Ti₂Pd₃ (space group Cmcm, #63) / DFT-r2SCAN / thermal pressure at 300 K (a) 7.4 MPa/K / thermal pressure at 300 K (b) 3.2 MPa/K / thermal pressure at 300 K (c) 6.5 MPa/K